Simulation summary

With r²SCAN, we obtain for LaRuAs2 (I4/mmm) an elastic modulus c11 of 185 GPa, an elastic modulus c12 of 49.7 GPa, an elastic modulus c13 of 66.6 GPa, an elastic modulus c33 of 147 GPa, an elastic modulus c44 of 55.8 GPa and an elastic modulus c66 of 62.5 GPa.

Calculations on CuMn2S4 (Fd-3m) with HSE06 yield a computed band gap in one spin channel of 1.63 eV.

With r²SCAN, we obtain for Ti8MoSi2 (C2/m) a computed Eg of 0.00 eV.

Calculations on Tb2Fe2Si2C (C2/m) with r²SCAN (remark: metallic, and in good metals electrons carry most of the heat) yield a B/G ratio of 1.39, a longitudinal wave velocity of 5.32 km s⁻¹, a shear-wave speed cs of 3.22 km s⁻¹, a mean sound speed of 3.56 km s⁻¹, a Debye characteristic temperature of 423 K and a κ_min of 1.0 W/(m K).

With r²SCAN, we obtain for HfRhPdCu (Pmmm) a Hf 5d electron count per atom (filled states) of 2.9, a centroid of the occupied Hf 5d PDOS (EF = 0) of -4.04 eV, a Rh 4d electron count per atom (filled states) of 8.4, a centroid of the occupied Rh 4d PDOS (EF = 0) of -3.40 eV, a Pd 4d electron count per atom (filled states) of 9.2 and a centroid of the occupied Pd 4d PDOS (EF = 0) of -4.38 eV.

With r2SCAN+rVV10, we obtain for CrNbSe5 (P21/m) an E_exf of 27.4 meV Å⁻².

With r²SCAN, we obtain for Bi6ZrO12 (R-3) a V/N of 15.3 Å³ per atom.

Calculations on BaAgGaSn2 (I-4m2) with r²SCAN yield a Ga 4p electron count per atom (filled states) of 2.2, a centroid of the occupied Ga 4p PDOS (EF = 0) of -3.65 eV, a Sn 5s electron count per atom (filled states) of 1.4, a centroid of the occupied Sn 5s PDOS (EF = 0) of -7.70 eV, a Sn 5p electron count per atom (filled states) of 3.1 and a centroid of the occupied Sn 5p PDOS (EF = 0) of -2.80 eV.

Calculations on Zr2Ir (I4/mcm) with r2SCAN+rVV10 (remark: with spin-orbit coupling) yield an energy relative to competing phases of 32 meV/atom.

Calculations on NiIr2Zn3 (Cmmm) with r²SCAN yield a ρλ product along the least favorable axis of 12.0 ×10⁻¹⁶ Ω m².

Calculations on BaMgAu2Zn (C2) with PET-OMat-S (machine-learned potential) yield a V/N of 24.8 Å³ per atom.

With r²SCAN, we obtain for ZrCuAl (Imma) a shortest Cu–Al distance of 2.57 angstrom and a shortest Zr–Cu distance of 2.99 angstrom.

Calculations on Hf4C3N (R-3m) with r²SCAN yield a formation energy from the elements of -1.34 eV per atom.

With r2SCAN+rVV10 with HSE06 band edges, we obtain for substitutional strontium on the silver site (SrAg) in AgZn2InTe4 (I-42m) (in the growth that favours it most) a defect formation energy at the valence band maximum (q = +1) of 1.10 eV and a defect formation energy at the valence band maximum (q = -1) of 3.74 eV.

Calculations on SrAg2SiSe2S2 (C2) with r²SCAN yield a magnitude of CQ(S) of 16.1 MHz and a highest-frequency S NQR line of 8.59 MHz.

With r2SCAN+rVV10, we obtain for SbBSe (R-3m) (+3% biaxial strain in the (0001) plane) an a-axis lattice constant of 3.583 angstrom, a c of 32.31 angstrom, a theoretical density of 5.867 g/cc, a nearest-neighbor distance averaged over all atoms of 2.508 angstrom, a shortest center-to-vertex distance in the Se coordination polyhedron of 2.725 angstrom and a maximum first-shell bond length around selenium of 2.725 angstrom.